## La2PdAl3 (P63/mmc)
r²SCAN results
density of states at the Fermi level: 0.57 per eV per atom

## Pt4Ni5 (I4/mmm), biaxial ε_∥ = +1.6%, (001) plane
PBEsol results
average volume per atom: 12.7 A^3/atom